DFT-r2SCAN predicts that Ag4In3 (I4/mmm) has a cell volume V of 280.6 Å³, a number of atoms in the cell of 14 and a volume per atom of 20.04 Å³. DFT-r2SCAN gives Y2O2S (Immm) a cell volume V (Z = 2) of 193.5 Å³. MACE-MPA-0 (machine-learned potential) predicts that Ag2MnSnS4 (I-42m) has a cell volume V (Z = 2) of 327.4 Å³ and a volume per atom of 20.46 Å³. GFN1-xTB (tight binding) gives 3R-MoSe2 (remark: doubtful: it relaxed to a cell whose proportions differ from the given one's by over 8%) a cell volume V (hexagonal axes) of 181.6 Å³ and a number of atoms in the cell of 9. rev-vdW-DF2 predicts that WMo3S8 (Imm2) has a cell volume V of 429.1 Å³, a number of formula units Z of 2 and a volume per atom of 17.88 Å³. HSE06+D3 gives β-Bi2Ti4O11 a cell volume V (Z = 2) of 400.9 Å³. r2SCAN+rVV10 gives ZnNb7S16 (P2/c) a cell volume V of 950.9 Å³ and a number of atoms in the cell of 48. PET-MAD-S 1.6 (machine-learned potential) predicts that SrAu2SnSe3S (P1) has a cell volume V (8 atoms) of 222.3 Å³. DFT-PBEsol gives Nb4CrSi3 (I4/mcm) a cell volume V of 473.3 Å³, a number of formula units Z of 4 and a volume per atom of 14.79 Å³. DFT-r2SCAN predicts that Sc3Cu4Ge4 (Immm) has a cell volume V of 346.3 Å³, a number of atoms in the cell of 22 and a volume per atom of 15.74 Å³. SevenNet-0+D3(BJ) (machine-learned potential) predicts that Ca2HFCl2 (P-4m2) has a cell volume V of 100.1 Å³ and a number of formula units Z of 1. r2SCAN+U gives CsFeO2 (Fd-3m) a cell volume V of 622.4 Å³ and a number of atoms in the cell of 32. DFT-r2SCAN predicts that Li2MgSnTe4 (I-42m) has a cell volume V of 523.8 Å³ and a number of formula units Z of 2. DFT-r2SCAN predicts that Cu4NiO5 (C2) has a cell volume V of 197.4 Å³ and a number of formula units Z of 2. LAK predicts that Sr2SnFeO6 (Fm-3m) has a cell volume V of 506.0 Å³ and a number of formula units Z of 4. DFT-HSE06 predicts that MgNiP (P4/nmm) has a cell volume V of 83.79 Å³ and a number of formula units Z of 2.